First-principles data

Q: What does r2SCAN give for Zr6RuSi2 (P-62m, No. 189)?
A: The ΔE_f is -0.6 eV per atom.

Q: What does r2SCAN give for La4RuIn2 (P2_1/m, No. 11)?
A: The ΔE_f is -0.5 eV per atom.

Q: What does PBEsol give for Sn4Ge4SeSTe6 (P-1)?
A: The ΔE_f is -0.2 eV per atom.

Task: estimate the MACE-MPA-0 (machine-learned potential) result for TaRhCu3Ni (R3m, No. 160).
Answer: ΔE_f -0.2 eV per atom

Task: estimate the revPBE+D3 result for Rb3Ta2AsS11 (Cc, No. 9).
Answer: ΔE_f -0.9 eV per atom

Q: What does r2SCAN give for Ba2Mg7F18 (P-1)?
A: The ΔE_f is -3.9 eV per atom.

Task: estimate the r2SCAN result for Ba2CrN3 (P-1).
Answer: ΔE_f -1.0 eV per atom

Q: What does WC give for Mo2RhCo (Pmmn, No. 59) (remark: doubtful: it includes the strain energy of another functional's geometry)?
A: The ΔE_f is -0.1 eV per atom.

Q: What does r2SCAN+rVV10 give for a random alloy of Cd0.25Mg0.75GeAs2 (I-42d)?
A: The ΔE_f is -0.3 eV per atom.

Task: estimate the r2SCAN+rVV10 result for Ga2Se2S (Imm2).
Answer: ΔE_f -0.7 eV per atom

Q: What does r2SCAN+rVV10 give for WSb2Se5 (C2)?
A: The ΔE_f is -0.3 eV per atom.

Q: What does r2SCAN+D3(BJ) give for Au2P2SeS3 (P1)?
A: The ΔE_f is -0.2 eV per atom.

Q: What does r2SCAN give for CaAu2Ga6 (P4/mmm, No. 123)?
A: The ΔE_f is -0.2 eV per atom.

Task: estimate the r2SCAN+rVV10 result for Li2SrSnBr6 (C2/c, No. 15).
Answer: ΔE_f -1.6 eV per atom

In the lab, NdN (NaCl type, Fm-3m) shows a formation enthalpy of -1.58 eV/atom.
Q: What does optB86b-vdW give for NdN (R3m)?
A: The ΔE_f is -1.6 eV per atom.

Task: estimate the r2SCAN+U result for Na2FeF6 (I4/mmm, No. 139).
Answer: ΔE_f -2.5 eV per atom

Q: What does PBEsol give for K2Ti2F4Br3Cl (I4mm, No. 107)?
A: The ΔE_f is -2.4 eV per atom.

As measured, GdAlO3 (Pnma) has a formation enthalpy of -1785 kJ/mol (perovskite, 298 K).
Task: estimate the r2SCAN result for GdAlO3 perovskite (Pnma, No. 62).
Answer: ΔE_f -3.6 eV per atom

Task: estimate the r2SCAN+U result for Rb3NiPu2O9 (P-3m1, No. 164).
Answer: ΔE_f -2.3 eV per atom

Q: What does r2SCAN give for Ni2InGa (P63/mmc)?
A: The ΔE_f is -0.3 eV per atom.

Task: estimate the r2SCAN result for Fr2TaTe3O12 (R-3m).
Answer: ΔE_f -1.7 eV per atom

Task: estimate the r2SCAN result for Sr2Pd4Al5 (Pnma, No. 62).
Answer: ΔE_f -0.8 eV per atom

Q: What does r2SCAN give for Zr3Pt4Zn2 (C2/m)?
A: The ΔE_f is -0.9 eV per atom.

Q: What does r2SCAN give for CaPb2BrCl5 (Cm) (remark: doubtful: it includes the strain energy of another functional's geometry)?
A: The ΔE_f is -1.8 eV per atom.

Task: estimate the r2SCAN+rVV10 result for Ag2ScGaSe4 (I-4).
Answer: ΔE_f -0.8 eV per atom

Q: What does r2SCAN+rVV10 give for HgIn3Br3 (R-3, No. 148)?
A: The ΔE_f is -0.6 eV per atom.

Q: What does r2SCAN give for PdCuGe24Si32P6 (P1)?
A: The ΔE_f is 0.0 eV per atom.

Q: What does r2SCAN give for HfTiCu2Si4 (P4mm, No. 99)?
A: The ΔE_f is -0.5 eV per atom.

Task: estimate the r2SCAN result for LaAgO3 (R-3c).
Answer: ΔE_f -1.9 eV per atom

Q: What does r2SCAN give for Zr4Ni2H9 (P-1)?
A: The ΔE_f is -0.5 eV per atom.

Q: What does r2SCAN give for Fe8Al (R-3, No. 148)?
A: The ΔE_f is -0.1 eV per atom.

Task: estimate the r2SCAN result for Zr2Rh2BiSb (Pm, No. 6).
Answer: ΔE_f -1.0 eV per atom